* AuNa3O2 (space group P42/mnm), holes: r²SCAN with spin–orbit coupling (remark: The holes are so heavy that they may hop rather than move in bands, which the calculation assumes) absolute Seebeck coefficient S(T = 600 K) at doping level N = 1e+18 cm⁻³ 781 μV/K, absolute Seebeck coefficient S(T = 600 K) at doping level N = 1e+19 cm⁻³ 583 μV/K, absolute Seebeck coefficient S(T = 600 K) at doping level N = 1e+20 cm⁻³ 385 μV/K, absolute Seebeck coefficient S(T = 600 K) at doping level N = 1e+21 cm⁻³ 190 μV/K